Calculated properties

NpSbBr₆ [C2, #5] by r²SCAN+rVV10 -> field gradient Vzz (Sb) -0.83 ×10²¹ V/m², field gradient's asymmetry (Sb) 0.39, quadrupole coupling size (Sb) 10.9 MHz, highest NQR line (Sb) 3.17 MHz
UBrCl₂ [Cmcm, #63] by r²SCAN+rVV10 -> field gradient Vzz (Br) -16.5 ×10²¹ V/m², field gradient's asymmetry (Br) 0.51, quadrupole coupling size (Br) 123 MHz, highest NQR line (Br) 64.1 MHz, field gradient Vzz (Cl) -4.97 ×10²¹ V/m², field gradient's asymmetry (Cl) 0.45